Simulation summary

At the r²SCAN level, Zr3C [Immm] shows a ħω_p (intraband, unscreened) of 3.59 eV, a minimum unscreened plasma energy over polarizations of 3.11 eV, a ħω of the lowest plasmon of 17.25 eV, a solar energy absorption of an opaque layer of 47 %, a luminous transmittance of a 10 nm thick film of 30 % and a bandwidth of hyperbolic dispersion of 0.00 eV.
At the r²SCAN level, Ga2PdLu [Cmcm] shows a Bader partial charge averaged over Lu sites of 1.64 e, a Bader partial charge averaged over Pd sites of -1.20 e and a Bader partial charge averaged over Ga sites of -0.22 e.
At the r²SCAN level, PtAgSr3O6 [R-3c] (remark: without LO-TO splitting) shows a highest-frequency Γ mode without LO–TO splitting of 594 cm⁻¹.
According to r²SCAN, Al3YN4 [Cm] has a stiffness coefficient c46 of -4.2 GPa.